First-principles data

NiRhCo8Pt (space group Cm, No. 8)
functional: r²SCAN
remark: another spin order may be lower
magnetic moment: 17.21 μB/formula unit